Simulation summary

Formula	Space group	Method	Result	experimental value
sigma-phase AlTa₂	-	r²SCAN	energy above hull (E_hull) 0.0 meV atom⁻¹; E_coh 6.80 eV atom⁻¹; total DOS at the Fermi energy 0.52 per eV per atom; band value of the electronic specific heat coefficient 3.69 mJ/(mol K²); ρ_calc 12.69 g/cm^3; formation energy with SOC -0.307 eV atom⁻¹	density 12.774 g/cm³ (X-ray), formation enthalpy -34.2 kJ/mol (298 K, Knudsen effusion mass spectrometry)
Mg4Ir2SnSi	P-6m2	r²SCAN	energy above hull (E_hull) 64 meV atom⁻¹; E_coh 4.11 eV atom⁻¹; total DOS at the Fermi energy 0.29 per eV per atom; band value of the electronic specific heat coefficient 5.44 mJ/(mol K²); ρ_calc 7.25 g/cm^3; formation energy with SOC -0.471 eV atom⁻¹	-
Pd₄La₂CaSb₃	No. 115	r²SCAN	energy above hull (E_hull) 91 meV atom⁻¹; E_coh 4.40 eV atom⁻¹; total DOS at the Fermi energy 0.33 per eV per atom; band value of the electronic specific heat coefficient 7.8 mJ/(mol K²); ρ_calc 7.83 g/cm^3; formation energy with SOC -1.001 eV atom⁻¹	-
Ga₂Cr₃TiC₂	No. 156	r²SCAN	energy above hull (E_hull) 44 meV atom⁻¹; E_coh 4.79 eV atom⁻¹; total DOS at the Fermi energy 0.33 per eV per atom; band value of the electronic specific heat coefficient 6.24 mJ/(mol K²); ρ_calc 6.19 g/cm^3	-
Y₆CO₂N₂	No. 12	r²SCAN	energy above hull (E_hull) 44 meV atom⁻¹; E_coh 6.32 eV atom⁻¹; total DOS at the Fermi energy 0.25 per eV per atom; band value of the electronic specific heat coefficient 6.5 mJ/(mol K²); ρ_calc 5.61 g/cm^3	-
CaMo6Te8	R-3	r²SCAN+rVV10	energy above hull (E_hull) 27 meV atom⁻¹; E_coh 4.35 eV atom⁻¹; total DOS at the Fermi energy 0.46 per eV per atom; band value of the electronic specific heat coefficient 16.2 mJ/(mol K²); ρ_calc 7.28 g/cm^3; formation energy with SOC -0.461 eV atom⁻¹	-
CeZnSi	P-6m2	r²SCAN	energy above hull (E_hull) 18 meV atom⁻¹; E_coh 4.03 eV atom⁻¹; total DOS at the Fermi energy 0.83 per eV per atom; band value of the electronic specific heat coefficient 5.85 mJ/(mol K²); ρ_calc 5.99 g/cm^3	-
IrTi₃N	No. 63	r²SCAN	energy above hull (E_hull) 12 meV atom⁻¹; E_coh 6.49 eV atom⁻¹; total DOS at the Fermi energy 0.36 per eV per atom; band value of the electronic specific heat coefficient 4.20 mJ/(mol K²); ρ_calc 8.65 g/cm^3; formation energy with SOC -1.299 eV atom⁻¹	-
Au2RuF8	P-1	r²SCAN+rVV10	energy above hull (E_hull) 47 meV atom⁻¹; E_coh 3.39 eV atom⁻¹; total DOS at the Fermi energy 0.12 per eV per atom; band value of the electronic specific heat coefficient 3.2 mJ/(mol K²); ρ_calc 6.84 g/cm^3; formation energy with SOC -1.443 eV atom⁻¹	-
Zn₄MgY₃	No. 166	r²SCAN	energy above hull (E_hull) 35 meV atom⁻¹; E_coh 2.84 eV atom⁻¹; total DOS at the Fermi energy 0.53 per eV per atom; band value of the electronic specific heat coefficient 10.08 mJ/(mol K²); ρ_calc 5.37 g/cm^3	-
Mg3Pt2Ag	Cmmm	r²SCAN	energy above hull (E_hull) 14 meV atom⁻¹; E_coh 3.91 eV atom⁻¹; total DOS at the Fermi energy 0.27 per eV per atom; band value of the electronic specific heat coefficient 3.84 mJ/(mol K²); ρ_calc 9.71 g/cm^3; formation energy with SOC -0.650 eV atom⁻¹	-
Zn₅PtIr	No. 123	r²SCAN	energy above hull (E_hull) 100 meV atom⁻¹; E_coh 3.17 eV atom⁻¹; total DOS at the Fermi energy 0.28 per eV per atom; band value of the electronic specific heat coefficient 4.55 mJ/(mol K²); ρ_calc 11.17 g/cm^3; formation energy with SOC -0.264 eV atom⁻¹	-